Computed values

Formula	Space group	System	Functional	Isomer shift (IS) at the Fe site relative to α-Fe [mm/s]	Fe quadrupole splitting [mm/s]	Electric field gradient Vzz at Fe [×10²¹ V/m²]	(Vxx − Vyy)/Vzz at the Fe site
Lu₂FeB₆	Pbam, #55	Fe-57 Mossbauer data	r²SCAN	0.20	0.86	4.65	0.84